Crystal	Functional	Remark	Calculated VBM-to-CBM gap of the slab [eV]
amorphous SiO₂/largely crystalline HfO₂ with a layer of Ba-Rb oxide containing 75% Ba and 25% Rb	r2SCAN with HSE06's opening	a learned potential made the glass	4.418
amorphous SiO₂/largely crystalline HfO₂ with a layer of Sc-La oxide containing 75% Sc and 25% La	r2SCAN with HSE06's opening	a learned potential made the glass	5.122